Calculated properties

Task: estimate the DFT (r2SCAN) result for FeNi3B2 (space group Fmm2) (remark: not the ground state).
Answer: net magnetic moment 3.03 μB per formula unit

Task: estimate the r²SCAN+U+rVV10 result for Mn2TiBr6 (space group P-31m).
Answer: net magnetic moment 0.00 μB per formula unit

Task: estimate the r²SCAN+D3 result for AuCu3-type uranium trialuminide (remark: in its own antiferromagnetic order).
Answer: net magnetic moment 0.00 μB per formula unit

Q: What does DFT (r2SCAN) give for Mn13Pd7As (space group Imm2) (remark: the magnetic order is undecided)?
A: The net magnetic moment is 3.98 μB per formula unit.

Q: What does DFT (r2SCAN) give for HfPdGa2 (space group Pnma)?
A: The net magnetic moment is 0.00 μB per formula unit.

Task: estimate the DFT-PBE result for Fe2PtNi (space group Pmmm).
Answer: net magnetic moment 6.49 μB per formula unit

Task: estimate the DFT (r2SCAN) result for BaMgTiO4 (space group P63).
Answer: net magnetic moment 0.00 μB per formula unit

Q: What does DFT (r2SCAN) give for ZrNb2Ge6 (space group C222)?
A: The net magnetic moment is 0.00 μB per formula unit.

Q: What does DFT (r2SCAN) give for HfVN2 (space group Imm2) (remark: another spin order may be lower)?
A: The net magnetic moment is 1.00 μB per formula unit.

Q: What does DFT (r2SCAN) give for Pt2CuGa (space group P4/mmm)?
A: The net magnetic moment is 0.00 μB per formula unit.

Q: What does DFT-PBEsol give for LuLaFe4 (space group F-43m) (remark: another spin order may be lower)?
A: The net magnetic moment is 7.45 μB per formula unit.

Q: What does DFT-PBEsol give for SrCr2O5 (space group P2_1/m)?
A: The net magnetic moment is 0.02 μB per formula unit.

Q: What does r²SCAN+rVV10 give for InCl (indium(I) chloride) (space group Fm-3m)?
A: The net magnetic moment is 0.00 μB per formula unit.

Task: estimate the hybrid DFT (HSE06) result for TiN (titanium nitride).
Answer: net magnetic moment 0.00 μB per formula unit

Q: What does hybrid DFT (HSE06) give for KSiBO4 (space group Cm)?
A: The net magnetic moment is 0.00 μB per formula unit.

Task: estimate the r²SCAN+rVV10 result for Po3Se4 (space group R-3m).
Answer: net magnetic moment 0.00 μB per formula unit